Calculated properties

DFT-r2SCAN gives InRh [P4/mmm] a net magnetisation per formula unit of 0.00 μB.
DFT-r2SCAN gives FePd8Ag2 [C2/m] a net magnetisation per formula unit of 5.6 μB.
DFT-r2SCAN predicts that Ti6GaC4 [Cmcm] has a net magnetisation per formula unit of 0.00 μB.
DFT-PBE predicts that RuNdSi2 [P2_1/m] (remark: 4f moments left out) has a net magnetisation per formula unit of 0.00 μB.
PW91 predicts that FePt [Pm-3m] (remark: not the ground state) has a net magnetisation per formula unit of 3.33 μB.
DFT-r2SCAN gives Ru2TiO6 [C2/m] a net magnetisation per formula unit of 0.00 μB.
r2SCAN+rVV10 gives Sc2CuKTe4 [Cmcm] a net magnetisation per formula unit of 0.00 μB.
r2SCANh gives P2-NaCoO2 [P63/mmc] a net magnetisation per formula unit of 0.00 μB.
r2SCAN+rVV10 predicts that Bi8Cu3Ni8Li5 [R-3m] has a net magnetisation per formula unit of 0.00 μB.
DFT-r2SCAN gives Co4Pt5 [I4/mmm] a net magnetisation per formula unit of 9.98 μB.
DFT-r2SCAN gives AlCoLa2O6 [R-3] a net magnetisation per formula unit of 0.00 μB.
r2SCAN+rVV10 predicts that LaSnTaO6 [Pc] has a net magnetisation per formula unit of 0.00 μB.